DFT results

Task: estimate the r2SCAN result for Mo₃Ni₂V₃ [R32] (remark: doubtful).
Answer: cell volume V (hexagonal axes, 24 atoms) 322.7 Å³

Task: estimate the MACE-MPA-0 (machine-learned potential) result for BaTiO3 [Amm2].
Answer: cell volume (10 atoms) 134.9 Å³ and volume per atom 13.49 Å³

Q: What does SevenNet-l3i5 (machine-learned potential) give for Br₂ILi [P6₃/mmc]?
A: The cell volume V is 246.2 Å³, the number of atoms in the cell is 8 and the volume per atom is 30.78 Å³.

Task: estimate the EAM (force field) result for AgCu₂Pt [I4/mmm].
Answer: unit cell volume 108.2 Å³ and number of formula units Z 2